crystal & space group & method & unit cell volume (Z = 1) [Å³] \\
\hline
trigonal Pr2SeS2 & P-3m1 & r2SCAN+rVV10 & 136.1 \\